DFT results

formula & space group & method & E_form [eV atom⁻¹] \\
\hline
calcium tantalum niobium nitride (Ca₃TaNb₃N₈) & R3̄m, No. 166 & PET-MAD-S 1.6 (machine-learned potential) & -1.36 \\
BaPd & P63/mmc & r2SCAN meta-GGA & -0.60 \\